Simulation summary

With HSE06, we obtain for NaAs$_{2}$S$_{3}$ (Cm) a calculated smallest direct band-gap energy E$_{g}$,dir of 2.61 eV and a calculated band gap in the presence of spin-orbit coupling of 2.52 eV.

With HSE06, we obtain for Cs2TlIrF6 (Fm-3m) a calculated smallest direct band-gap energy E$_{g}$,dir of 4.22 eV, a calculated band gap in the presence of spin-orbit coupling of 3.61 eV and a calculated smallest direct gap including spin–orbit coupling (SOC) of 3.64 eV.

With HSE06, we obtain for Na$_{2}$KPO$_{4}$ (Pmn2$_{1}$) a calculated smallest direct band-gap energy E$_{g}$,dir of 6.07 eV.

Calculations on Pb$_{9}$Rb$_{4}$ (P2$_{1}$/m) with HSE06 yield a calculated smallest direct band-gap energy E$_{g}$,dir of 0.60 eV, a calculated band gap in the presence of spin-orbit coupling of 0.69 eV and a calculated smallest direct gap including spin–orbit coupling (SOC) of 0.71 eV.

Calculations on Sr$_{2}$B$_{2}$O$_{5}$ (Immm) with HSE06 yield a calculated smallest direct band-gap energy E$_{g}$,dir of 4.76 eV and a calculated band gap in the presence of spin-orbit coupling of 4.76 eV.

Calculations on Yb2Te4SO14 (P-1) with HSE06 yield a calculated smallest direct band-gap energy E$_{g}$,dir of 3.81 eV.

With HSE06, we obtain for Ba$_{2}$CN$_{2}$Cl$_{2}$ (C2/m) a calculated smallest direct band-gap energy E$_{g}$,dir of 5.36 eV, a volumetric mass density of 3.66 g/cm3 and an energy above the convex hull of competing phases of -24 meV/atom.

Calculations on C$_{18}$H$_{10}$Cl$_{2}$N$_{4}$O$_{4}$ (P$\bar{1}$) with HSE06 yield a calculated smallest direct band-gap energy E$_{g}$,dir of 4.42 eV and a calculated band gap in the presence of spin-orbit coupling of 4.00 eV.

Calculations on Mo$_{2}$PbTl$_{2}$O$_{8}$ (R$\bar{3}$m) with HSE06 yield a calculated smallest direct band-gap energy E$_{g}$,dir of 4.36 eV, a calculated band gap in the presence of spin-orbit coupling of 3.92 eV and a calculated smallest direct gap including spin–orbit coupling (SOC) of 3.92 eV.

Calculations on C$_{20}$H$_{20}$N$_{2}$NiO$_{10}$ (P$\bar{1}$) with HSE06 yield a calculated smallest direct band-gap energy E$_{g}$,dir of 3.66 eV.

With HSE06, we obtain for PtNa$_{2}$O$_{3}$ (Fddd) a calculated smallest direct band-gap energy E$_{g}$,dir of 3.35 eV, a calculated band gap in the presence of spin-orbit coupling of 3.28 eV and a calculated smallest direct gap including spin–orbit coupling (SOC) of 3.30 eV.

With HSE06, we obtain for AmKRb$_{2}$Cl$_{6}$ (R$\bar{3}$m) a calculated smallest direct band-gap energy E$_{g}$,dir of 3.12 eV.

Calculations on BeLiP (P4/nmm) with HSE06 yield a calculated smallest direct band-gap energy E$_{g}$,dir of 2.23 eV.

With r2SCAN+rVV10, we obtain for C$_{16}$H$_{34}$Cu$_{2}$N$_{8}$O$_{2}$PtS$_{4}$ (P$\bar{1}$) a calculated smallest direct band-gap energy E$_{g}$,dir of 1.80 eV and a calculated band gap in the presence of spin-orbit coupling of 1.54 eV.

Calculations on PbCaBr$_{4}$ (P2/m) with HSE06 yield a calculated smallest direct band-gap energy E$_{g}$,dir of 4.38 eV, a calculated band gap in the presence of spin-orbit coupling of 3.55 eV and a calculated smallest direct gap including spin–orbit coupling (SOC) of 3.67 eV.

Calculations on GaBe$_{2}$CuTe$_{4}$ (I$\bar{4}$) with r²SCAN yield a calculated smallest direct band-gap energy E$_{g}$,dir of 1.29 eV.